Computed values

Compound, Space group, Method, Remark, Result
Cr5Si3, I4/mcm, PBE, -, conventional cell volume 377.0 Å³; number of atoms in the cell 32
LiGaC, "P6₃/mmc, No. 194", PET-OMAD-S (machine-learned potential), -, volume of the unit cell (Z = 2) 73.59 Å³
BaO₂, "C2/m, No. 12", SCAN, -, unit cell volume (6 atoms) 99.03 Å³
CdSnTe₂, "P4/mmm, No. 123", MACE-MPA-0 (machine-learned potential), -, volume of the conventional unit cell 122.9 Å³; number of formula units Z 1; volume per atom 30.72 Å³
rock salt BaTe, -, r²SCAN, -, volume of the unit cell (Z = 4) 355.9 Å³
Sc₂MnPt₉, "I4/mmm, No. 139", PET-OMat-S (machine-learned potential), not the ground state, unit cell volume 754.8 Å³; number of formula units Z 4
Rb₂Ga₂B₂P₄O₁₆(OH)₂, "P1̄, No. 2", r²SCAN, -, unit cell volume (30 atoms) 345.6 Å³; volume per atom 11.52 Å³
FePt₂, "P6₃/mmc, No. 194", r²SCAN, -, cell volume (6 atoms) 87.74 Å³
LuInN₂, "I4₁/amd, No. 141", PET-OMAD-S (machine-learned potential), -, volume of the unit cell 203.7 Å³; number of atoms in the cell 16
AgIn₂PSe₂, "I4̄m2, No. 119", HSE06, -, cell volume 328.6 Å³; number of atoms in the cell 12
NaAuRe2O8, I-4, r²SCAN, -, volume of the conventional unit cell (Z = 2) 332.4 Å³
Y₂ScInN₄, "C2, No. 5", r²SCAN, -, cell volume 429.0 Å³; number of formula units Z 4
orthorhombic W₂C, -, PBEsol, -, conventional cell volume 147.6 Å³; number of atoms in the cell 12; volume per atom 12.30 Å³
ZnTlSb, "Pnma, No. 62", r²SCAN+rVV10, -, unit cell volume 303.7 Å³; number of formula units Z 4
Rb2SnO3, Cmcm, HSE06, -, conventional cell volume (24 atoms) 463.7 Å³
LaSe₂, "P2₁/c, No. 14", r²SCAN, -, unit cell volume (12 atoms) 316.4 Å³; volume per atom 26.37 Å³